Compound & Space group & Functional & Result \\
\hline
Ga$_5$P$_3$As$_2$ & I$\bar{4}$m2, no. 119 & GFN1-xTB (tight binding) & volume of the conventional unit cell 460.6 Å³; number of formula units Z 2 \\
Pb$_2$AuCuHo$_2$ & P3m1, no. 156 & DFT-r2SCAN & unit cell volume (6 atoms) 139.4 Å³ \\
L12 Au$_3$Ni & Pm$\bar{3}$m, no. 221 & DFT-PBEsol & unit cell volume (Z = 1) 61.55 Å³; volume per atom 15.39 Å³ \\
antiperovskite Sc3AlC & Pm-3m & DFT (LDA) & unit-cell volume 87.04 Å³; number of formula units Z 1 \\
K$_2$SiAs$_2$ & Ibam, no. 72 & r2SCAN+rVV10 & unit cell volume (Z = 4) 579.4 Å³ \\
CuYSb$_2$ & P4/nmm, no. 129 & r2SCAN+rVV10 & volume of the unit cell (Z = 2) 180.6 Å³ \\
FeVSb & F$\bar{4}$3m, no. 216 & DFT-PBEsol & volume of the unit cell 187.2 Å³; number of formula units Z 4 \\
AlAgO$_2$ & Pna2$_1$, no. 33 & r2SCAN+rVV10 & unit cell volume (16 atoms) 201.3 Å³; volume per atom 12.58 Å³ \\
CuGaOS & R$\bar{3}$m, no. 166 & MACE-MPA-0 (machine-learned potential) & cell volume (hexagonal axes) 311.9 Å³; number of atoms in the cell 24 \\
Mg2Fe3Ga & R-3m & DFT-PBEsol & cell volume (hexagonal axes, Z = 3) 252.1 Å³ \\
ScY$_2$NaS$_4$ & C2/m, no. 12 & PET-MAD-S 1.6 (machine-learned potential) & unit cell volume (16 atoms) 327.6 Å³ \\
MgNaF$_3$ & Pnma, no. 62 & DFT-PBE & cell volume V 235.4 Å³; number of atoms in the cell 20; volume per atom 11.77 Å³ \\
NbTa$_2$B$_6$ & P6/mmm, no. 191 & WC & cell volume V 81.78 Å³; number of formula units Z 1 \\
Al$_2$Pt$_2$LuMg & P$\bar{3}$m1, no. 164 & DFT-PBEsol & unit cell volume (6 atoms) 103.5 Å³ \\
NaLiO & I4/mmm, no. 139 & DFT-PBE & unit-cell volume (Z = 8) 354.2 Å³; volume per atom 14.76 Å³ \\
Ca2NiCoN2 & Pmmm & DFT-r2SCAN & volume of the conventional unit cell 88.44 Å³; number of formula units Z 1 \\
ZrSnS4 & P2/m & vdW-DF & volume of the unit cell 152.3 Å³; number of formula units Z 1; volume per atom 25.38 Å³ \\
WRuO$_5$ & Amm2, no. 38 & DFT-PBEsol & volume of the conventional unit cell (14 atoms) 179.2 Å³; volume per atom 12.80 Å³ \\
CaUF6 & P-6m2 & DFT-r2SCAN & unit cell volume (8 atoms) 100.2 Å³ \\
stannite ZnAg$_2$SiSe$_4$ & - & sX-LDA & unit cell volume 377.3 Å³; number of atoms in the cell 16 \\
Zn$_2$Mg$_4$GeO$_8$ & I4/mmm, no. 139 & DFT-r2SCAN & cell volume V (Z = 2) 299.2 Å³; volume per atom 9.974 Å³ \\
Ge$_3$C & R3m, no. 160 & DFT (LDA) & volume of the conventional unit cell (hexagonal axes) 196.0 Å³; number of atoms in the cell 12 \\
CoCu$_2$YBa$_2$O$_7$ & Pmmm, no. 47 & DFT-r2SCAN & volume of the conventional unit cell 173.7 Å³; number of formula units Z 1 \\
TcSr$_2$O$_4$ & I4/mmm, no. 139 & MACE-MPA-0 (machine-learned potential) & unit cell volume 196.5 Å³; number of atoms in the cell 14 \\
Zr$_2$InScC$_4$ & Cmmm, no. 65 & DFT-HSE06 & unit cell volume 208.8 Å³; number of formula units Z 2 \\
CdPb$_2$SnS$_4$ & P4/mmm, no. 123 & DFT-r2SCAN & unit cell volume (Z = 1) 196.9 Å³ \\
PdNi & P$\bar{6}$m2, no. 187 & PET-OMat-S (machine-learned potential) & conventional cell volume 26.62 Å³; number of atoms in the cell 2 \\
chalcopyrite-ordered Ga$_2$SbAs & - & r2SCAN+rVV10 & cell volume V 405.0 Å³; number of formula units Z 4; volume per atom 25.31 Å³ \\
SnLi$_2$BaSe$_4$ & P$\bar{4}$2c, no. 112 & PET-OMat-S (machine-learned potential) & cell volume V (16 atoms) 457.9 Å³ \\
ordered Cs$_{0.5}$K$_{0.5}$Cl & Cmcm, no. 63 & PET-MAD-S 1.6 (machine-learned potential) & volume of the unit cell (16 atoms) 573.9 Å³ \\
CsCl-type BeRh & - & DFT-PBE & unit cell volume 21.48 Å³; number of atoms in the cell 2; volume per atom 10.74 Å³ \\
Si$_5$Ge & P3m1, no. 156 & DFT-PBEsol & cell volume V 122.6 Å³; number of formula units Z 1 \\